Computed values

Crystal  Symmetry  Method  Remark  Density [g/cm³]  Mean distance to the nearest neighbour [Å]  Lattice constant a [Å]  Lattice constant c [Å]  Mean distance from the Au site to its 12 nearest neighbours [Å]
CoAu3  I4/mmm, no. 139  DFT-PBEsol  not the ground state  17.35  2.791  3.993  7.799  2.802